DFT results

Compound; Space group; System; Theory; Remark; Result
Zr5AgBi3; P63/mcm; -; r2SCAN; -; states at Fermi level with spin-orbit coupling 0.47 per eV per atom
Ba2Mg6ZnIn; #166; -; r2SCAN; -; "states at the Fermi level per eV per atom of its element (Ba 5d) 0.80; states at the Fermi level per eV per atom of its element (Zn 3d) 0.004; states at the Fermi level per eV per atom of its element (In 5s) 0.016; states at the Fermi level per eV per atom of its element (In 5p) 0.37"
Cr2Ti2O7; C2/m; -; r2SCAN+U; -; "elastic constant (C11) 323 GPa; elastic constant (C12) 112 GPa; elastic constant (C13) 113 GPa; elastic constant (C22) 206 GPa; elastic constant (C23) 120 GPa; elastic constant (C33) 237 GPa"
Ta3Ru; #123; -; r2SCAN; -; volume 16.8 Å³ per atom
RbGe3NbO9; #188; -; r2SCAN; -; "field gradient Vzz (Rb) 4.43 ×10²¹ V/m²; field gradient's asymmetry (Rb) 0.00; quadrupole coupling size (Rb) 14.3 MHz; highest NQR line (Rb) 7.14 MHz; field gradient Vzz (Ge) 5.13 ×10²¹ V/m²; field gradient's asymmetry (Ge) 0.38"
ScAm6O12; #148; -; r2SCAN; -; formation energy -3.27 eV per atom
Au3NbTe4; #215; cobalt atom occupying a niobium lattice site (Co_{Nb}); r2SCAN+rVV10 with HSE06 band edges; -; "transition level above valence band (0/-1) 0.31 eV; transition level below conduction band (0/-1) 1.26 eV; transition level above valence band (-1/-3) 0.71 eV; transition level below conduction band (-1/-3) 0.86 eV"
UPu4S10; #87; -; HSE06; -; calculated band gap 1.04 eV
NaYSiO4 (sodium yttrium orthosilicate); #62; -; HSE06; -; calculated band gap 6.08 eV
I41md TaAs(101) on P63mc BeO(11-20); -; -; r2SCAN+rVV10; -; "shortest distance across 2.29 Å; interface dipole 0.757 eV"
ZnSnAsP; #24; -; r2SCAN; signs depend on the cell's orientation; second-harmonic coefficient (d14) 139 pm/V
α-cristobalite germanium(IV) oxide; #92; under biaxial strain of +3% in the (110) plane, other dimensions fixed; r2SCAN; -; "energy relative to the unstrained cell 3.998 meV/atom; mean in-plane stress, positive in tension 1.382 GPa"